Compound, Space group, Method, Result
LiFeAs, I-4m2, r2SCAN, volume of the conventional unit cell 99.12 Å³; number of atoms in the cell 6
AgInB4C4, P2/m, PBE, volume of the conventional unit cell (Z = 1) 114.1 Å³; volume per atom 11.41 Å³
rubidium magnesium iodide (RbMgI3), P63/mmc, r2SCAN+rVV10, volume of the conventional unit cell 390.7 Å³; number of formula units Z 2
Hf4B2GeZn, P-6m2, HISS, volume of the conventional unit cell (8 atoms) 139.5 Å³; volume per atom 17.44 Å³
YMnGa, P4/nmm, r2SCAN, volume of the conventional unit cell (Z = 2) 124.7 Å³; volume per atom 20.79 Å³
CoGeN2, P63/mmc, HSE06, volume of the conventional unit cell 80.64 Å³; number of formula units Z 2
cubic ScPb2TaO6, -, PBE, volume of the conventional unit cell (40 atoms) 550.4 Å³
BeZnSn2As4, I-4, r2SCAN, volume of the conventional unit cell (16 atoms) 379.8 Å³; volume per atom 23.74 Å³
hexagonal zinc metatitanate, -, optB88-vdW, volume of the conventional unit cell (hexagonal axes) 318.4 Å³; number of atoms in the cell 30; volume per atom 10.61 Å³
Al2Ga2SbAs3, Pmm2, PBEsol, volume of the conventional unit cell (8 atoms) 193.6 Å³; volume per atom 24.20 Å³
PbHfO3, Amm2, r2SCAN, volume of the conventional unit cell (Z = 2) 141.8 Å³
Na6PNbS8, P-4m2, SevenNet-l3i5 (machine-learned potential), volume of the conventional unit cell (Z = 1) 651.1 Å³; volume per atom 40.69 Å³
silicon dioxide (SiO2), C2, PBE, volume of the conventional unit cell (Z = 8) 419.3 Å³
Zr2N2ClF, P-3m1, HSE06+D3, volume of the conventional unit cell 168.6 Å³; number of atoms in the cell 12; volume per atom 14.05 Å³
CoPtAl2, P4/mmm, r2SCAN, volume of the conventional unit cell 51.62 Å³; number of atoms in the cell 4
CdZnSe2, R-3m, PBEsol, volume of the conventional unit cell (hexagonal axes) 242.4 Å³; number of formula units Z 3; volume per atom 20.20 Å³
K2MgGa3F12, Pn-3m, r2SCAN, volume of the conventional unit cell (Z = 2) 490.3 Å³; volume per atom 13.62 Å³
Zr3Ta2AlC2, P3m1, r2SCAN, volume of the conventional unit cell (Z = 1) 132.7 Å³; volume per atom 16.58 Å³
Cs4Rb2PAs, P-6m2, PET-OMAD-S (machine-learned potential), volume of the conventional unit cell 343.3 Å³; number of formula units Z 1
TaWMo, P3m1, PBE, volume of the conventional unit cell (3 atoms) 49.84 Å³
B3N2Sb, P-4m2, HSE06, volume of the conventional unit cell 112.9 Å³; number of atoms in the cell 12; volume per atom 9.408 Å³
Mo3WSe8, P-6m2, rev-vdW-DF2, volume of the conventional unit cell (12 atoms) 248.5 Å³; volume per atom 20.71 Å³
VTa3, P4/mmm, MACE-MPA-0 (machine-learned potential), volume of the conventional unit cell 68.38 Å³; number of formula units Z 1
InZr3N5, Pm, r2SCAN, volume of the conventional unit cell (27 atoms) 393.1 Å³; volume per atom 14.56 Å³